DFT-HSE06 run on Al₂La₃ [Immm] finished: unit-cell volume = 294.0 Å³, number of atoms in the cell = 10
TM run on Ru₂TaZr [P4/mmm] finished: unit-cell volume = 65.63 Å³, number of formula units Z = 1
r²SCAN+D3(BJ)-ATM run on AuO₂Y [R3̄m] finished: volume of the unit cell (hexagonal axes, Z = 3) = 196.6 Å³, volume per atom = 16.38 Å³
DFT-PBE run on MgPb₂S₂Se [I4/mmm] finished: volume of the conventional unit cell = 306.2 Å³, number of atoms in the cell = 12, volume per atom = 25.52 Å³
DFT-PBEsol run on Fe2AsBr [R-3m] (remark: doubtful) finished: volume of the conventional unit cell (hexagonal axes, 12 atoms) = 205.2 Å³
DFT-r2SCAN run on Ag₃Se₂TaTe₂ [Cmm2] finished: cell volume V (Z = 2) = 507.5 Å³
DFT-PBEsol run on B20 GaPd finished: unit cell volume (Z = 4) = 116.1 Å³
r²SCAN+D3(BJ) run on β-anhydrous magnesium chloride [P3̄m1] finished: unit cell volume (3 atoms) = 65.32 Å³
r²SCAN+rVV10 run on BaZnSiO₄ (barium zinc orthosilicate) [P6₃] finished: cell volume V = 616.6 Å³, number of formula units Z = 6, volume per atom = 14.68 Å³
PET-OMAD-S (machine-learned potential) run on Al₆Ta₃W₂ [Cmmm] finished: cell volume (Z = 2) = 345.4 Å³
r²SCAN+rVV10 run on TlCuBeSe2 [Cccm] finished: unit cell volume (20 atoms) = 407.0 Å³
r²SCAN+rVV10 run on H₃IK₅Sb [P4mm] finished: unit cell volume = 296.1 Å³, number of atoms in the cell = 10, volume per atom = 29.61 Å³
DFT-PBEsol run on Cl₆Cs₂Np [Fm3̄m] finished: unit cell volume (36 atoms) = 1174 Å³
DFT (LDA) run on SSeSn₃Te [P3m1] finished: volume of the conventional unit cell (Z = 1) = 156.3 Å³
DFT-PBEsol run on AlCuTi₂ [Pmmm] finished: cell volume V (4 atoms) = 58.97 Å³, volume per atom = 14.74 Å³
AM05+SOC run on IrMgZn₂ [Fm3̄m] finished: cell volume (Z = 4) = 228.6 Å³